First-principles data

Within rVV10, BTeS (P-1) is found to have a cell volume V of 155.4 Å³ and a number of formula units Z of 2. Within HSEsol, Fe<sub>2</sub>As (P4/nmm) is found to have a unit cell volume of 82.44 Å³ and a number of formula units Z of 2. Ru<sub>4</sub>C (P-3m1) was studied in r2SCAN, where its unit-cell volume equals 241.2 Å³ and its number of formula units Z equals 4. Within r2SCAN, LaNi3Ge2 (P63/mmc) is found to have a cell volume V of 194.0 Å³ and a number of formula units Z of 2.